Computed values

Y$_6$GeAs$_5$ in C2/m | DFT-r2SCAN | ΔE$_{hull}$: 49 meV atom⁻¹ | cohesive energy per atom: 5.21 eV atom⁻¹ | total density of states (TDOS) at E$_F$: 0.32 per eV per atom | bare electronic specific heat coefficient γ: 9.0 mJ/(mol K²) | crystallographic density D$_x$: 5.47 g cm⁻³